PET-OMat-S (machine-learned potential) gives monoclinic As4Fe2MoV (Pm) an E_f of -0.23 eV per atom.
r²SCAN+rVV10 predicts that C10H6Cl6HgN2 (P-4b2) has an E_f of -0.16 eV per atom.